Measurements on Mg3Al2Si3O12 (Ia-3d) find a formation enthalpy of -6285 kJ/mol, or -3.257 eV/atom (pyrope, 298.15 K). r2SCAN+rVV10 gives Mg<sub>3</sub>Al<sub>2</sub>Si<sub>3</sub>O<sub>12</sub> garnet an enthalpy of formation of -3.17 eV atom⁻¹.
DFT-PBEsol gives SrSnTi<sub>2</sub>O<sub>6</sub> [R3] an enthalpy of formation of -2.77 eV atom⁻¹.
DFT-r2SCAN predicts that Rh<sub>2</sub>TlAl [P4/mmm] has an enthalpy of formation of -0.51 eV atom⁻¹.
r2SCAN+rVV10 predicts that a randomly substituted solid solution of Sn(S<sub>0.872</sub>O<sub>0.128</sub>)<sub>2</sub> [P-3m1] has an enthalpy of formation of -0.65 eV atom⁻¹.
DFT-r2SCAN gives BaTiN2 (barium titanium nitride) [#129] an enthalpy of formation of -1.52 eV atom⁻¹.
r2SCAN+rVV10 predicts that Y<sub>4</sub>BiTe<sub>2</sub>Se [P2/m] has an enthalpy of formation of -1.57 eV atom⁻¹.
DFT-r2SCAN gives RbK2PtO2 (rubidium potassium platinum oxide) [#58] an enthalpy of formation of -1.10 eV atom⁻¹.
WC gives MgAgZn [P-6m2] an enthalpy of formation of -0.12 eV atom⁻¹.
DFT-r2SCAN gives KOsBeH7 [C2] an enthalpy of formation of -0.22 eV atom⁻¹.
DFT-PBEsol predicts that WV<sub>2</sub>C [Cmcm] has an enthalpy of formation of -0.28 eV atom⁻¹.
Experiment gives MoSe2 (P63/mmc) a formation enthalpy of -234.4 kJ/mol, or -0.8098 eV/atom (298 K, fluorine combustion calorimetry). rev-vdW-DF2 gives MoSe<sub>2</sub> [P-3m1] an enthalpy of formation of -0.46 eV atom⁻¹.
DFT-r2SCAN predicts that AuAs [P42/mmc] has an enthalpy of formation of -0.03 eV atom⁻¹.